Calculated properties

We ran HSE on hexagonal Pt2TeY2 [No. 187] and found that its unit-cell volume is 129.0 Å³ and its number of formula units Z is 1. When MoP2 [Cmc21] is calculated with PET-OMat-S (machine-learned potential), the unit-cell volume is 177.3 Å³ and the number of atoms in the cell is 12. We ran r²SCAN on CeCo5P3 [Pnma] and found that its unit-cell volume is 446.0 Å³ and its number of atoms in the cell is 36. When tetragonal B30Ba6Na23 [No. 99] is calculated with r²SCAN, the unit-cell volume (59 atoms) is 1315 Å³.